Task: estimate the DFT-PBEsol result for hexagonal CdZr3C2 (space group P6_3/mmc, No. 194).
Answer: density of states within about 0.4 eV of the Fermi level 0.489 states/eV per atom